DFT results

We ran r2SCAN shifted to the HSE06 gap on Na<sub>2</sub>InCrSe<sub>4</sub> in P2/m and found that its RI (long-wavelength limit) is 2.68, its optical dielectric constant is 7.18, its index of refraction n for 589 nm light is 3.22, its Δn(λ → ∞) is 0.244, its birefringence at 589 nm is 0.469 and its photon energy at which the direct absorption coefficient reaches 1 μm⁻¹ is 2.07 eV.
We ran DFT-HSE06 on Ba<sub>4</sub>AgAuO<sub>4</sub>F<sub>2</sub> in C2/m and found that its mean Ba–neighbor distance (3 nearest neighbors) is 2.528 Å.
We ran DFT-r2SCAN on CoNiSi<sub>2</sub> in P2<sub>1</sub>/m (superlattice period 2 + 2) and found that its calculated band gap E<sub>g</sub> is 0.00 eV.
When Ni<sub>88</sub>P<sub>12</sub> metallic glass (at.%) is calculated with DFT-r2SCAN (remark: a learned potential made the glass; some cells are partly ordered), the mass per unit volume is 8.55 g/cc.
We ran DFT-r2SCAN on SrTa<sub>2</sub>V<sub>2</sub>O<sub>11</sub> (001) in Cm (outermost layer half a layer of SrO<sub>2</sub>, subsurface V and 2 O, from the bulk band edges) and found that its surface electron affinity is 3.03 eV.
We ran r2SCAN+rVV10 with HSE06 band edges on an indium-on-cadmium substitution in Mg<sub>3</sub>CdTe<sub>4</sub> in P-43m (under the most favorable growth conditions for the defect) and found that its formation energy at the VBM for charge state +1 is -1.18 eV and its formation energy at the VBM for charge state -1 is 3.21 eV.
We ran optB88-vdW on rock-salt ScP in Fm-3m (remark: without LO-TO splitting) and found that its highest Γ-point phonon frequency is 301 1/cm.
We ran DFT-HSE06 on Na<sub>4</sub>CrIr<sub>3</sub>S<sub>8</sub> in R-3m and found that its calculated band-gap energy (incl. SOC) is 2.05 eV.
We ran HSEsol on CsNaPo (100) in P4/nmm (film 13.4 angstroms in thickness) and found that its calculated band gap E<sub>g</sub> is 1.90 eV.
When HfZrTaTe<sub>2</sub>Se<sub>4</sub> in Cm is calculated with HSE06+D3(BJ), the density of states within about 0.4 eV of the Fermi energy is 0.319 states/eV per atom and the mixing energy relative to HfZrTaTe<sub>6</sub> and HfZrTaSe<sub>6</sub> in the Cm structure is 22.53 meV per atom.
When C<sub>7</sub>H<sub>5</sub>NOS in P-1 is calculated with r2SCAN+rVV10, the shortest H–N bond length is 1.04 Å, the shortest C–H bond length is 1.08 Å, the shortest C–O bond length is 1.25 Å, the minimum C–C interatomic distance is 1.38 Å and the shortest N–S bond length is 1.69 Å.
We ran DFT-r2SCAN on Ti<sub>8</sub>Nb<sub>2</sub>CrSb<sub>5</sub> in I422 and found that its Ti 3d partial density of states at the Fermi level per eV per Ti atom is 1.09, its Nb 4d partial density of states at the Fermi level per eV per Nb atom is 0.89, its Cr 3d partial density of states at the Fermi level per eV per Cr atom is 0.88, its Sb 5s partial density of states at the Fermi level per eV per Sb atom is 0.012 and its Sb 5p partial density of states at the Fermi level per eV per Sb atom is 0.092.
We ran r2SCAN+U on LuCoO<sub>3</sub> perovskite and found that its Co quadrupolar coupling constant C<sub>Q</sub> (absolute value) is 17.0 MHz and its highest Co NQR frequency is 3.25 MHz.
When a random alloy of In0.208La1.792O3 in Ia-3 is calculated with DFT-r2SCAN, the E<sub>f</sub> is -3.46 eV atom⁻¹.
We ran r2SCAN+rVV10 with HSE06 band edges on antisite selenium on the cadmium sublattice in HgCd<sub>3</sub>Se<sub>4</sub> in P-43m and found that its ZPL position for electron capture by a center of charge +1 is 0.66 eV, its lattice relaxation energy for electron capture by the +1 charge state is 0.51 eV, its average phonon energy for electron capture in charge state +1 is 18 meV, its lower bound on the electron–phonon coupling strength (Huang–Rhys S) for electron capture at defect charge +1 is 28.6 and its classical ΔE<sub>b</sub> for nonradiative electron capture at charge +1 is 0.01 eV.
When AmCdBi<sub>2</sub> in I4/mmm is calculated with r2SCAN+rVV10, the DOS at the Fermi level is 0.40 per eV per atom.